## BaFeAlO4 (No. 5)
r²SCAN+U results
unit-cell volume: 435.4 Å³
number of atoms in the cell: 28

## HfCl4 (P2/c)
r²SCAN+D3(BJ) results
remark: doubtful
unit-cell volume: 268.3 Å³
number of atoms in the cell: 10

## Sc2TiAlO (P4/mmm)
SevenNet-0 (machine-learned potential) results
remark: doubtful: it relaxed to a cell whose proportions differ from the given one's by over 8%
unit-cell volume: 79.96 Å³
number of formula units Z: 1

## LuNiSi (No. 62)
r2SCAN results
unit-cell volume (12 atoms): 190.8 Å³

## Ce2CoCuGe4 (No. 38)
r²SCAN+rVV10 results
unit-cell volume: 298.9 Å³
number of formula units Z: 2

## hexagonal cadmium selenide
r2SCAN results
unit-cell volume (Z = 2): 115.3 Å³

## HfMoSe5 (No. 107)
PBE results
unit-cell volume: 569.0 Å³
number of atoms in the cell: 14

## tongbaite (chrome carbide)
PBEsol results
unit-cell volume: 170.0 Å³
number of formula units Z: 4

## La6In2N (No. 225)
vdW-DF-cx results
unit-cell volume: 1035 Å³
number of formula units Z: 4
volume per atom: 28.74 Å³

## ordered Al0.25In0.75N (No. 215)
MACE-MPA-0 (machine-learned potential) results
unit-cell volume (8 atoms): 116.0 Å³
volume per atom: 14.50 Å³

## InGaTe2 (Pmn21)
PET-OMAD-S (machine-learned potential) results
unit-cell volume: 221.6 Å³
number of formula units Z: 2

## chromium gallium carbide (Cr2GaC) (No. 12)
MACE-MPA-0 (machine-learned potential) results
unit-cell volume (8 atoms): 89.03 Å³
volume per atom: 11.13 Å³